DFT results

r2SCAN meta-GGA gives tetragonal Pd2AuAl (P4/mmm) a unit cell volume of 60.59 Å³, a number of formula units Z of 1 and a volume per atom of 15.15 Å³.
rev-vdW-DF2 predicts that monoclinic CsPdBi (P21/m) has a unit cell volume of 212.6 Å³ and a number of atoms in the cell of 6.
PET-OMAD-S (machine-learned potential) gives BaSrZrSnO6 (F-43m) a unit cell volume of 560.2 Å³, a number of atoms in the cell of 40 and a volume per atom of 14.00 Å³.
GGA-PBEsol gives Mn2P (I4/mcm) a unit cell volume (Z = 4) of 126.2 Å³.
r2SCAN meta-GGA predicts that monoclinic La4Ni2Cu (Cc) has a unit cell volume of 717.1 Å³ and a number of atoms in the cell of 28.
r2SCAN-L predicts that tetragonal VGaFe2 (P4/mmm) has a unit cell volume (4 atoms) of 46.09 Å³ and a volume per atom of 11.52 Å³.
HSE06+D3 gives SbF3 (Ama2) a unit cell volume of 259.7 Å³ and a number of atoms in the cell of 16.
MACE-MPA-0 (machine-learned potential) predicts that monoclinic Co3Pt4Ni2 (C2/m) has a unit cell volume of 238.9 Å³, a number of atoms in the cell of 18 and a volume per atom of 13.27 Å³.